DFT results

According to DFT (PBEsol), cubic MgSn3 (Pm-3m, cubic) has a unit cell volume of 99.87 Å³ and a number of formula units Z of 1.

According to PBEsol+D3(BJ), α-quartz silica has a unit cell volume of 111.5 Å³ and a number of formula units Z of 3.